Simulation summary

formula & space group & case & theory & result & observed \\
\hline
Ge₃Si₄C₇ & R3m & - & DFT-PBEsol & frequency of the lowest Γ-point optical mode (negative values denote imaginary frequencies) 88.90 cm-1; average high-frequency dielectric constant 7.530; directionally averaged long-wavelength refractive index 2.744; n_e − n_o 0.053 & - \\
wurtzite BeO & P63mc & +2% biaxial strain in the (10-10) plane & DFT-PBEsol & frequency of the lowest Γ-point optical mode (negative values denote imaginary frequencies) 315.6 cm-1; average high-frequency dielectric constant 3.136; directionally averaged long-wavelength refractive index 1.771 & unstrained BeO (hexagonal, P63mc): refractive index = 1.719 (293 K); unstrained BeO (wurtzite, P63mc): electronic permittivity = 2.95 \\
YLaO₃ & R32 & - & DFT-PBEsol & frequency of the lowest Γ-point optical mode (negative values denote imaginary frequencies) 119.8 cm-1; direction-averaged lattice contribution to the thermal conductivity at room temperature 5.268 W/(m K); phonon thermal conductivity κ_ph in the plane normal to c at room temperature 5.798 W/(m K); lattice thermal conductivity κ_L along c at room temperature 4.206 W/(m K); directionally averaged lattice thermal conductivity at room temperature without isotope scattering 5.268 W/(m K) & - \\
Zr₂S & P6₃/mmc & - & PET-OMat-S (machine-learned potential) & frequency of the lowest Γ-point optical mode (negative values denote imaginary frequencies) 89.70 cm-1 & - \\
Cr3Ru & Immm & - & DFT-PBEsol & frequency of the lowest Γ-point optical mode (negative values denote imaginary frequencies) 145.4 cm-1 & - \\
BeHg₃S₄ & I4̄2m & - & PET-OMAD-S (machine-learned potential) & frequency of the lowest Γ-point optical mode (negative values denote imaginary frequencies) 33.09 cm-1 & - \\
Y₄S & R3̄m & - & DFT-r2SCAN & frequency of the lowest Γ-point optical mode (negative values denote imaginary frequencies) 46.13 cm-1 & - \\
Co₂FeAl & Fm3̄m & -2% biaxial strain parallel to (001) & HISS & frequency of the lowest Γ-point optical mode (negative values denote imaginary frequencies) 228.1 cm-1 & - \\
Nb₅Ni & Cmmm & +2% biaxial strain parallel to (001) & MACE-MPA-0 (machine-learned potential) & frequency of the lowest Γ-point optical mode (negative values denote imaginary frequencies) 83.11 cm-1 & - \\
MgLi₂SnTe₄ & I4̄ & - & DFT-r2SCAN & frequency of the lowest Γ-point optical mode (negative values denote imaginary frequencies) 45.66 cm-1 & - \\
SnBiTe3 & R-3 & - & HSE06+D3(BJ) & frequency of the lowest Γ-point optical mode (negative values denote imaginary frequencies) 31.89 cm-1 & - \\
chalcopyrite MgSiAs2 & I-42d & -0.8% biaxial strain in the (100) plane & DFT-PBEsol & frequency of the lowest Γ-point optical mode (negative values denote imaginary frequencies) 69.04 cm-1; direction-averaged lattice contribution to the thermal conductivity at room temperature 10.73 W/(m K); phonon thermal conductivity κ_ph in the plane normal to c at room temperature 10.94 W/(m K); lattice thermal conductivity κ_L along c at room temperature 10.31 W/(m K); directionally averaged lattice thermal conductivity at room temperature without isotope scattering 10.84 W/(m K) & - \\
ordered Ba₀.₅Ca₀.₅AuAg & P3̄m1 & - & DFT-PBEsol & frequency of the lowest Γ-point optical mode (negative values denote imaginary frequencies) 48.87 cm-1; phonon-limited in-plane resistivity ρ_ab at room temperature 11.25 micro-ohm cm; phonon resistivity ρ_ph parallel to c at room temperature 35.92 micro-ohm cm; λ_ep 0.216; conduction-electron mean free path at room temperature 15.16 nm & - \\
Ir₂AgAuSn₈ & I4/mmm & shear strain of +6.75% between the [001] and [100] directions & MACE-MPA-0 (machine-learned potential) & frequency of the lowest Γ-point optical mode (negative values denote imaginary frequencies) 51.99 cm-1 & - \\
SnWMoS₆ & Cm & uniaxially strained by +2% along [010] & rVV10 & frequency of the lowest Γ-point optical mode (negative values denote imaginary frequencies) 37.99 cm-1 & - \\
MgRuGa & Pmmm & +0.8% biaxial strain parallel to (100) & HISS & frequency of the lowest Γ-point optical mode (negative values denote imaginary frequencies) 153.4 cm-1 & - \\